{"compound": "RuYKH₆", "space_group": "F4̄3m, cubic", "method": "DFT-r2SCAN", "field gradient Vzz (K) [×10²¹ V/m²]": 0.00, "field gradient Vzz (Y) [×10²¹ V/m²]": 0.00, "field gradient Vzz (Ru) [×10²¹ V/m²]": 0.00, "field gradient Vzz (H) [×10²¹ V/m²]": 0.85, "field gradient's asymmetry (H)": 0.06, "quadrupole coupling size (H) [MHz]": 0.059}